Within r²SCAN+rVV10, monoclinic Ga4InAgTe8(1 0 0) [No. 5] (terminated by Te (out of GaTe2), with GaTe (out of GaTe2) and Te beneath, from the bulk band edges) is found to have a surface electron affinity (EA) of 4.72 eV. Within r²SCAN+rVV10, rhombohedral InCdPS(11-20) [No. 160] (InCdPS-terminated, with InCdPS beneath, from the bulk band edges) is found to have a surface electron affinity (EA) of 4.51 eV. monoclinic ordered Mg0.5Zn0.5Se0.75Te0.25(0 1 0) [No. 8] (slab thickness = 8.3 Å) was studied in r²SCAN+D3(BJ), where its surface electron affinity (EA) equals 3.25 eV. Within HSE06, orthorhombic Sc2SrS4(0 0 1) [No. 62] (S-terminated, with Sr beneath, from the bulk band edges) is found to have a surface electron affinity (EA) of 3.81 eV. Within r²SCAN+rVV10, the (100) surface of Sr5In2P6 [Pbam] (ending in P over Sr, from the bulk band edges) is found to have a surface electron affinity (EA) of 2.99 eV. Within r²SCAN, orthorhombic LaRbF4(1 0 0) [No. 62] (terminated by a half layer of F, with F beneath, from the bulk band edges) is found to have a surface electron affinity (EA) of 1.34 eV. Within HSE06, tetragonal In2CdSiAs4(0 0 1) [No. 121] (terminated by a half layer of In, with 2 As beneath, from the bulk band edges) is found to have a surface electron affinity (EA) of 3.95 eV. The (210) surface of rock-salt CaS [Fm-3m] (ending in half a plane of CaS over CaS, from the bulk band edges) was studied in HSE06, where its surface electron affinity (EA) equals 2.06 eV. rhombohedral In4HgP4S(11-20) [No. 160] (slab thickness = 4.2 Å) was studied in N12-SX, where its surface electron affinity (EA) equals 3.20 eV. Within r²SCAN+rVV10, orthorhombic GaBi3S6(1 1 0) [No. 36] (S-terminated, with Bi, S and S beneath, from the bulk band edges) is found to have a surface electron affinity (EA) of 4.42 eV. Within HSE06, orthorhombic Sr6CoC2N7(0 1 0) [No. 18] (terminated by a half layer of N, with C beneath, from the bulk band edges) is found to have a surface electron affinity (EA) of 1.48 eV. 3R-CuYO2(01-15) (terminated by a half layer of Cu, with YO2 beneath, from the bulk band edges) was studied in HSE06, where its surface electron affinity (EA) equals 1.19 eV. Within r²SCAN, tetragonal Bi2ErO4Br(0 0 1) [No. 123] (terminated by a half layer of Br, with Bi beneath, from the bulk band edges) (remark: 4f levels left out) is found to have a surface electron affinity (EA) of 5.13 eV. monoclinic Bi2Sr2O2Se3(0 0 1) [No. 12] (terminated by a half layer of Se, with Bi beneath, from the bulk band edges) was studied in HSE06, where its surface electron affinity (EA) equals 3.23 eV. orthorhombic Mn3SiO4F2(2 1 0) [No. 62] (Mn-terminated, with F (out of OF), O (out of OF) and MnSiO2 beneath, from the bulk band edges) was studied in HSE06, where its surface electron affinity (EA) equals 1.67 eV. tetragonal TaGaSr2O6(1 0 1) [No. 87] (terminated by a half layer of Ga, with O beneath, from the bulk band edges) was studied in r²SCAN, where its surface electron affinity (EA) equals 0.45 eV.